WSn2TaS8 in P3m1 / DFT-LDA / cell volume (Z = 1) 229.8 Å³
DyIr2Sb in P63/mmc / DFT (PBE) / cell volume (Z = 2) 157.5 Å³